According to r2SCAN, orthorhombic Ag2ZnAl (Pmm2) has a unit cell volume (Z = 1) of 64.20 Å³.